compound  symmetry  functional  bulk modulus B0 [GPa]
Mg2AgZn  Pmmm  r²SCAN  64
PbMg2O4  R3m  r²SCAN  136